DFT results

| Formula | Symmetry | Functional | Result |
|---|---|---|---|
| CrNa2Cl6 | P21/c, no. 14 | r2SCAN+U | conduction-band effective mass along c 1.9 m0; electron mass parallel to the b-axis 4.5 m0; effective mass of electrons normal to the (100) plane 15 m0 |
| K2B4O5(OH)4·H2O | P-1 | DFT-r2SCAN | electron effective mass along an axis tilted 22 degrees from [1−10] 0.56 m0; electron effective mass me* at 23° from a 0.62 m0; electron effective mass me* at 19° from the (001) normal 0.69 m0 |
| V2Ba3Li2O7Cl4 | C2/m, no. 12 | DFT-r2SCAN | electron m* (∥ a) 4.9 m0; electron mass parallel to the b-axis 11 m0 |
| Ra(OH)2·H2O | P21/m, no. 11 | DFT-r2SCAN | effective electron mass at 17° to the a* axis 0.44 m0; me* perpendicular to that axis 0.42 m0 |
| C4H4N2OS | P21/c, no. 14 | r2SCAN+rVV10 | electron effective mass in a direction tilted 5 degrees from the c axis 1.1 m0; effective electron mass at 5° to the a* axis 2.7 m0; electron mass parallel to the b-axis 3.8 m0 |
| Os3TiRb2O12 | C2, no. 5 | DFT-r2SCAN | conduction-band effective mass along c 1.0 m0; electron mass parallel to the b-axis 1.9 m0 |
| PuBaLiS3 | P21/m, no. 11 | r2SCAN+rVV10 | electron mass parallel to the b-axis 1.8 m0; electron m* (∥ a) 6.8 m0; electron effective mass perpendicular to the ab plane 31 m0 |
| YbCaK2P2 | P-4m2, no. 115 | r2SCAN+rVV10 | electron mass m* in the basal (ab) plane 0.68 m0; conduction-band effective mass along c 0.58 m0 |